Computed values

hexagonal RbSnIO6 (P6322) | HSE06 | high-frequency dielectric constant ε_∞ 2.75 | refractive index n 1.66 | birefringence Δn 0.210 | reflectance in the transparent region below the gap 0.062 | electronic polarizability 13.6 Å³ per formula unit
rhombohedral SnGeO3 (R-3), conduction electrons | HSE06+SOC | peak thermoelectric power factor per relaxation time at 300 K 19 ×10¹⁰ W/(m K² s) | peak thermoelectric power factor per relaxation time at 600 K 38 ×10¹⁰ W/(m K² s) | peak thermoelectric power factor per relaxation time at 900 K 55 ×10¹⁰ W/(m K² s)
monoclinic CuCrZrS4 (P2/m) | r²SCAN | conduction-band density-of-states effective mass 1.0 m_e | CB effective density of states at 300 K 2.7e+19 cm^-3 | energy separation to the next conduction band of the same spin 0.09 eV | hole effective mass 0.31 m_e | valence-band density-of-states effective mass 0.48 m_e | 300 K effective density of valence-band states N_V 8.3e+18 cm^-3
monoclinic VS5 (C2/c) | r2SCAN+rVV10 | barrier height for layer gliding 2.88 meV Å⁻² | interlayer sliding barrier (at the harder gap if there are two) 2.88 meV Å⁻²
La4GaSnO (Cmcm) | r²SCAN | La-5d N(E_F) per eV per La atom 0.96 | La-4f N(E_F) per eV per La atom 0.10 | Ga-4s N(E_F) per eV per Ga atom 0.014 | Ga-4p N(E_F) per eV per Ga atom 0.32 | Sn-5s N(E_F) per eV per Sn atom 0.007 | Sn-5p N(E_F) per eV per Sn atom 0.16
orthorhombic Sc6PtAg5 (Immm) | r²SCAN | bulk modulus B 97 GPa
Nb6FeGa2 (P-62m) | r²SCAN | elastic constant C11 284 GPa | elastic constant C12 103 GPa | elastic constant C13 131 GPa | elastic constant C33 245 GPa | elastic constant C44 86.8 GPa
cubic VMo3 (Fm-3m) | rev-vdW-DF2 | density of states within about 0.4 eV of the Fermi energy 0.569 states/eV per atom
tetragonal Mn2FeGe5 (P-4n2), (001)-oriented surface | r²SCAN | NH3 adsorption energy ΔE_ads in the molecular state from r2SCAN -0.86 eV
tetragonal Y3Rh2Ag (P4/mmm), (001) plane strained biaxially by +1.5%, remaining dimensions unchanged | PBEsol | lowest optical phonon frequency at Γ (imaginary shown as negative) 54.74 cm-1
hexagonal CePdAs (P63/mmc) | r²SCAN | R(450 nm) 40 % | R(550 nm) 48 % | R(633 nm) 52 % | R(650 nm) 52 %
monoclinic NaLiV2Se3S (C2/m), (001) in-plane biaxial strain of -1.5% | evGW0@r2SCAN | computed energy gap 0.78 eV
monoclinic Ca7Mg2N6 (C2/m), S_N center (5-fold site), 1 out of 12 | HSE06 | a-axis lattice constant 6.276 angstrom | unit-cell edge length b 12.69 angstrom | c 6.396 angstrom | mean dopant–neighbour distance over the 5 closest atoms 2.721 angstrom | change in cell volume per atom 4.040 %
TlMnPuSe3 (Cmcm) | r2SCAN+rVV10 shifted to the HSE06 gap | n_a(589 nm) 2.74 | index of refraction for b-polarized light (589 nm) 2.55 | index of refraction along c at a wavelength of 589 nm 2.74
monoclinic ordered GeSe0.8S0.2 (C2/m), conduction electrons | HSE06+SOC | max. power factor/τ (Seebeck magnitude ≥ 100 μV/K, T = 300 K) 10 ×10¹⁰ W/(m K² s) | max. power factor/τ (Seebeck magnitude ≥ 100 μV/K, T = 600 K) 42 ×10¹⁰ W/(m K² s)
In0.0625Al0.9375Sb/In0.6875Al0.3125As0.5625Sb0.4375 on GaSb(001) | HSE06+SOC | conduction band offset E_c(In0.6875Al0.3125As0.5625Sb0.4375) − E_c(In0.0625Al0.9375Sb) -0.787 eV | valence band offset E_v(In0.0625Al0.9375Sb) − E_v(In0.6875Al0.3125As0.5625Sb0.4375) 0.024 eV | computed E_g(In0.0625Al0.9375Sb) 1.402 eV | computed E_g(In0.6875Al0.3125As0.5625Sb0.4375) 0.639 eV
trigonal NiGaTeO6 (P-31c) | r2SCAN+U | Pugh's ductility index (B/G) 2.01 | longitudinal sound velocity 6.48 km s⁻¹ | S-wave velocity V_S 3.54 km s⁻¹ | v_m 3.95 km s⁻¹ | Debye temperature 534 K | minimum lattice thermal conductivity κ_min 1.6 W/(m·K)
tetragonal barium calcium tungstate (Ba2CaWO6) (I4/m) | r²SCAN | frequency of the highest polar LO mode 719 cm-1
hexagonal InGaO3 (P63/mmc) | PBEsol | lowest optical phonon frequency at Γ (imaginary shown as negative) 82.83 cm-1 | average high-frequency dielectric constant 4.606 | long-wavelength index of refraction (isotropic average) 2.146
zinc-blende GaP (F-43m), O on P's site next to Si on Ga's site | r²SCAN | metastable transition level ε(2+/+) measured from the VBM 0.78 eV | metastable transition level ε(+/0) measured from the VBM 0.46 eV
monoclinic SrMo3O6(PO4)2 (P21/m) | r2SCAN+U | ΔE_f -2.38 eV/atom
tetragonal Mn7GaN2 (P4/mmm) | r2SCAN+SOC | orbital magnetic moment of nitrogen with spins along c -0.002 μ_B | m_orb(N) for M ∥ a -0.001 μ_B
AgRh2Si (P4/mmm) | rSCAN | density of states within about 0.2 eV of the Fermi energy 0.454 states/eV per atom | average electron speed at the Fermi level 5.268 10⁵ m/s
orthorhombic Ni3RuSi2 (Pmc21) | r²SCAN | elastic constant C44 63.1 GPa | elastic constant C55 141 GPa | elastic constant C66 82.4 GPa
C6H12N2O8 (P21/c) | r2SCAN+rVV10 | average electron effective mass 11.00 m_e
tetragonal Zr2Fe2Ir2GaAl (P-4m2) | r2SCAN+SOC | orbital magnetic moment of iridium with spins along c 0.020 μ_B
BaAgScTe3 (Cmcm), at 300 K | r2SCAN+rVV10 | lattice thermal conductivity 1.3 W/(m·K) | κ_lat without phonon-isotope scattering 1.3 W/(m·K) | lattice thermal conductivity at a grain size of 100 nm 0.97 W/(m·K) | thermal diffusivity due to phonons 0.94 mm²/s | volumetric heat capacity at constant volume 1.34 MJ/(m³ K) | heat-capacity-weighted anharmonic phonon linewidth as a percentage of frequency 3.4
Ca4Pd3Ge (Pmm2) | r²SCAN | Pd 4d orbital occupancy per atom 9.6 | occupied Pd 4d band centre relative to E_F -2.79 eV | Ge 4s orbital occupancy per atom 1.7 | occupied Ge 4s band centre relative to E_F -8.38 eV | Ge 4p orbital occupancy per atom 3.7 | occupied Ge 4p band centre relative to E_F -2.13 eV
trigonal ordered Sn0.5Ge0.25Si0.25 (P3m1), (11-20) in-plane biaxial strain of +0.75% | mBEEF | mean atomic volume 28.1 A^3/atom
orthorhombic La2Co2S5 (Pbam) | r2SCAN+rVV10 | mean atomic volume 20.9 A^3/atom
pseudobrookite-type magnesium dititanate, p-type carriers | HSE06+SOC | Seebeck coefficient at 600 K and a carrier concentration of 1e+18 cm⁻³ 782 uV/K | Seebeck coefficient at 600 K and a carrier concentration of 1e+19 cm⁻³ 584 uV/K | Seebeck coefficient at 600 K and a carrier concentration of 1e+20 cm⁻³ 389 uV/K | Seebeck coefficient at 600 K and a carrier concentration of 1e+21 cm⁻³ 211 uV/K
tetragonal RbAuTe2 (P4/mbm) | r2SCAN+rVV10 | crystal density 6.43 g/cm3 | decomposition energy ΔE_d (compound minus competing phases) -21 meV per atom | cohesive energy (E_coh) 3.01 eV/atom